DFT results

crystal  symmetry  functional  result
BiAsO3  P21/c, no. 14  r2SCAN+rVV10  unit cell volume (20 atoms) 298.6 Å³; volume per atom 14.93 Å³
Li3Mg5  Im-3m, no. 229  PET-MAD-S 1.6 (machine-learned potential)  unit cell volume 333.5 Å³; number of atoms in the cell 16